At the DFT (PBEsol) level, orthorhombic Ca<sub>3</sub>Mg<sub>2</sub>In<sub>2</sub> (Immm) shows a bulk modulus of 33 GPa.

At the DFT (r2SCAN) level, Sr5Pt2Ag (I4/mcm) shows a bulk modulus of 32 GPa.

According to DFT (r2SCAN), orthorhombic YMg<sub>2</sub>Pt (Cmcm) has a bulk modulus of 73 GPa.

According to r²SCAN+rVV10, monoclinic gallium bismide (P2<sub>1</sub>/m) has a bulk modulus of 51 GPa.

According to DFT (r2SCAN), orthorhombic Nb<sub>2</sub>BN (Cmcm) has a bulk modulus of 299 GPa.

According to SevenNet-l3i5 (machine-learned potential), IrRhCoCu (P3m1) has a bulk modulus of 197 GPa.

At the r²SCAN+rVV10 level, CsPaH2Cl8 (P-1) shows a bulk modulus of 12 GPa.

According to r²SCAN+U+rVV10, monoclinic C<sub>6</sub>H<sub>13</sub>Cl<sub>2</sub>Fe<sub>2</sub>NO<sub>11</sub> (Cc) has a bulk modulus of 20 GPa.

According to DFT (r2SCAN), orthorhombic Mn<sub>5</sub>Ga<sub>3</sub> (Cmmm) has a bulk modulus of 79 GPa.

At the DFT (r2SCAN) level, monoclinic Sc<sub>4</sub>SeS<sub>4</sub> (C2/m) shows a bulk modulus of 73 GPa.

According to DFT (r2SCAN), tetragonal HfBi<sub>2</sub> (P4/nmm) has a bulk modulus of 79 GPa.

At the SevenNet-l3i5 (machine-learned potential) level, tetragonal Ca<sub>2</sub>MgZnN (P4/mmm) shows a bulk modulus of 56 GPa.

At the DFT (r2SCAN) level, ScWC2 (R-3m) shows a bulk modulus of 270 GPa.

At the DFT (r2SCAN) level, Ti3Ni4As4 (I-42m) shows a bulk modulus of 144 GPa.

At the DFT (PBEsol) level, hexagonal Zr<sub>5</sub>In (P-62m) shows a bulk modulus of 102 GPa.

According to DFT (PBEsol), In3GaS4Te2 (Cm) has a bulk modulus of 19 GPa.

At the r²SCAN+rVV10 level, monoclinic HfGe<sub>2</sub>O<sub>6</sub> (C2/c) shows a bulk modulus of 89 GPa.

At the DFT (PBEsol) level, monoclinic Ti<sub>2</sub>Ni<sub>3</sub> (C2/m) shows a bulk modulus of 182 GPa.

At the SevenNet-0 (machine-learned potential) level, orthorhombic Ba<sub>4</sub>CuPdSi<sub>6</sub> (Fmm2) shows a bulk modulus of 51 GPa.

At the DFT (r2SCAN) level, orthorhombic Ca<sub>5</sub>Al<sub>2</sub>Bi<sub>6</sub> (Pbam) shows a bulk modulus of 37 GPa.

According to DFT (r2SCAN), orthorhombic WReFeB<sub>6</sub> (Pnma) has a bulk modulus of 274 GPa.

At the DFT (r2SCAN) level, monoclinic K<sub>3</sub>GaO<sub>3</sub> (C2/m) shows a bulk modulus of 44 GPa.

At the DFT (r2SCAN) level, orthorhombic MnMoN<sub>2</sub> (Pbcm) shows a bulk modulus of 252 GPa.

At the DFT (r2SCAN) level, cubic Ca<sub>6</sub>Mg<sub>23</sub> (Fm-3m) shows a bulk modulus of 33 GPa.

At the DFT (r2SCAN) level, cadmium(II) telluride shows a bulk modulus of 40 GPa. Experiment gives it a bulk modulus of 42 GPa (zincblende).

At the r²SCAN+U+rVV10 level, triclinic Cu<sub>9</sub>O<sub>10</sub> (P-1) shows a bulk modulus of 103 GPa.

According to DFT (r2SCAN), tetragonal Zr<sub>2</sub>TiAl<sub>3</sub> (P4/mmm) has a bulk modulus of 112 GPa.

At the DFT (r2SCAN) level, Ta3PdN (Cmcm) shows a bulk modulus of 256 GPa.

According to DFT (r2SCAN), monoclinic Cu<sub>2</sub>CdGeSe<sub>2</sub>S<sub>2</sub> (C2) has a bulk modulus of 70 GPa.

According to DFT (PBEsol), tetragonal BaLuTe<sub>2</sub>F (P4/mmm) has a bulk modulus of 52 GPa.

According to r²SCAN+U+rVV10, rhombohedral ZnMnCl<sub>4</sub> (R-3m) has a bulk modulus of 26 GPa.

According to DFT (r2SCAN), Ti8C3N2 (C2/m) has a bulk modulus of 181 GPa.